Computed values

Dy5 P4 S1 in #87
functional: r2SCAN
conventional cell volume (Z = 2): 447.0 Å³

MgCd3Se4 in C2/m
functional: r2SCAN
conventional cell volume: 358.6 Å³
number of formula units Z: 2

Br2 Cd1 S3 Sb2 in #12
functional: r²SCAN+D4
conventional cell volume: 854.7 Å³
number of formula units Z: 4

Au1 Cs5 O2 Te1 in #123
functional: SevenNet-l3i5 (machine-learned potential)
conventional cell volume: 364.3 Å³
number of atoms in the cell: 9
volume per atom: 40.48 Å³